Simulation summary

[r2SCAN+D3(BJ)] ordered Hf0.5Ti0.5Se2 in P2/m: wavenumber of the lowest-lying optical phonon at the Brillouin zone centre (negative if imaginary) = -47.97 cm⁻¹
[r²SCAN] B5Be6CsNa2O15 in C2: powder SHG coefficient = 0.39 pm/V, largest nonlinear optical coefficient d with fundamental and second harmonic polarised in the same direction = 0.63 pm/V, Miller coefficient = 0.139 pm/V
[r2SCAN + SOC] BaSe2 (barium diselenide) in C2/c (remark: The undoped crystal's own electrons and holes change the coefficient by 10 μV/K or more up to 10¹⁹ per cm³ at 900 K, and the second set's often at heavier doping and lower temperature too. Those values, of which some even have their sign reversed, hang on the gap, and on giving electrons and holes the same relaxation time. r2SCAN usually makes a gap too narrow. HSE06 gives these bands a gap of 1.58 eV): S (undoped, τ ∝ 1/DOS, 600 K) = -830 μV/K, S (undoped, τ ∝ 1/DOS, 900 K) = -627 μV/K
[r²SCAN] C2N2NbZr3 in R-3m: modulus of rigidity (G) = 175 GPa, tensile modulus = 428 GPa
[HSE] ordered Ba0.5Sr0.5Al2O4 in P2_1: calculated minimum direct band gap = 6.03 eV
[r²SCAN] Sc2MgGeC in P4/mmm: 3d-projected electron count per Sc site in the occupied bands = 1.8, occupied Sc 3d band centre relative to EF = -2.42 eV, 4s-projected electron count per Ge site in the occupied bands = 1.5, occupied Ge 4s band centre relative to EF = -8.42 eV, 4p-projected electron count per Ge site in the occupied bands = 3.7, occupied Ge 4p band centre relative to EF = -2.19 eV
[r2SCAN+rVV10] Cl2I4K2Ti in C2/m: NN Ti–Cl separation = 2.31 angstrom, NN Ti–I separation = 2.78 angstrom, NN K–Cl separation = 3.26 angstrom
[r2SCAN+rVV10] ordered Hg0.5Zn0.5Se in Cm, at T = 300 K: phonon thermal conductivity along the a axis = 0.72 W/mK, κL,b = 1.2 W/mK, lattice thermal conductivity along the c axis = 0.69 W/mK
[r²SCAN] CaInMg in Pnma: L* (CIELAB colour) = 83, CIELAB red-green coordinate a* = 2, CIELAB b* = 3, C* = 4
[r²SCAN] Bi3Pd12Pt in P4/mmm: V/N = 16.7 Å³/atom
[r2SCAN+U] Mg2MnO6Ta in P1: valence band effective density of states Nv at 300 K = 4.5e+19 per cm³, VB1–VB2 splitting in the spin channel of the VBM = 1.18 eV, separation of the valence-band edges of the two spin channels = 1.30 eV
[r2SCAN+rVV10] Cs2NaYbI6 in Fm-3m: V/N = 43.8 Å³/atom
[r2SCAN+rVV10] AuBa2N in R-3m: 1D u_rms(Ba) at 0 K = 0.041 angstrom, 1D u_rms(Au) at 0 K = 0.051 angstrom, 1D u_rms(N) at 0 K = 0.076 angstrom
[GGA-PBEsol] InGaAlSb3 in Cm, -1.5% uniaxial strain along [001]: calculated lowest direct bandgap = 0.295 eV
[r²SCAN] Pd4Au3In in I4/mmm: palladium 4d density of states at the Fermi energy per eV per palladium atom = 0.13, gold 5d density of states at the Fermi energy per eV per gold atom = 0.064, indium 5s density of states at the Fermi energy per eV per indium atom = 0.070, indium 5p density of states at the Fermi energy per eV per indium atom = 0.21
[r²SCAN] CuAuSi2 in P2/m: DOS at the Fermi level = 0.13 per eV per atom